First-principles data

We ran r²SCAN+rVV10 on SrFe2OS2 [Pmmn] and found that its CBM effective mass is 5.59 m_0.
When RbK₂LuBr₆ [R3, no. 146] is calculated with r²SCAN+SOC, the formation energy is -2.1 eV/atom.